{"compound": "CuLaSi3Y", "space_group": "Fmmm, No. 69", "method": "r²SCAN", "reflectance dip wavelength [nm]": 460, "reflectance R(λ_dip) [%]": 44}
{"compound": "Mg3PtY3Zn2", "space_group": "P-62m, No. 189", "method": "r²SCAN", "reflectance dip wavelength [nm]": 420, "reflectance R(λ_dip) [%]": 41}
{"compound": "Y8P3NSe4", "space_group": "R-3m", "method": "r²SCAN", "reflectance dip wavelength [nm]": 590, "reflectance R(λ_dip) [%]": 13}
{"compound": "Sc3Au4Ga4", "space_group": "Immm", "method": "r²SCAN", "reflectance dip wavelength [nm]": 580, "reflectance R(λ_dip) [%]": 47}